First-principles data

Pd (palladium) by PBEsol+DMFT -> electronic specific-heat coefficient γ 6.923 mJ/(mol K²) [experiment: Sommerfeld coefficient = 9.48 mJ/(mol K²)]
Ti4P5 (I4/m) by PBEsol+DMFT -> electronic specific-heat coefficient γ 8.118 mJ/(mol K²)
Fe₂GaC (P6₃/mmc) by PBEsol+DMFT (remark: not the ground state) -> electronic specific-heat coefficient γ 26.472 mJ/(mol K²)
CoIn₃Ni₄ (P4/mmm) by PBEsol+DMFT (remark: doubtful: the result may have an error that comes from the set-up or the analysis) -> electronic specific-heat coefficient γ 27.904 mJ/(mol K²)
gamma′-TaCo₃ by PBEsol+DMFT -> electronic specific-heat coefficient γ 11.304 mJ/(mol K²)
Ta5VAu2 (P-4m2) by PBEsol+DMFT -> electronic specific-heat coefficient γ 61.856 mJ/(mol K²)
DyFe₄Si₂ (P4₂/mnm) by PBEsol+DMFT -> electronic specific-heat coefficient γ 58.660 mJ/(mol K²)
Y₂Ru₃Cu (R-3m) by PBEsol+DMFT -> electronic specific-heat coefficient γ 17.946 mJ/(mol K²)
HfMgTi₂As₂ (I4mm) by PBEsol+DMFT -> electronic specific-heat coefficient γ 16.542 mJ/(mol K²)
Ta4Ru3Co (I4/mmm) by PBEsol+DMFT -> electronic specific-heat coefficient γ 35.696 mJ/(mol K²)
NbVN₂ (Imm2), -1.2% uniaxial strain along [001] by PBEsol+DMFT -> electronic specific-heat coefficient γ 0.888 mJ/(mol K²)
WRhNi₆ (I4/mmm) by PBEsol+DMFT -> electronic specific-heat coefficient γ 40.952 mJ/(mol K²)
ScTi₂N₃ (P-3m1) by PBEsol+DMFT -> electronic specific-heat coefficient γ 5.886 mJ/(mol K²)
TaFeNiAl (F-43m) by PBEsol+DMFT -> electronic specific-heat coefficient γ 12.752 mJ/(mol K²)
ScZrV₂Bi₂ (I4mm), on the lattice of ScZrV2Sb2 by PBEsol+DMFT -> electronic specific-heat coefficient γ 9.384 mJ/(mol K²)
ScCoGa₅ (P4/mmm) by PBEsol+DMFT -> electronic specific-heat coefficient γ 5.124 mJ/(mol K²)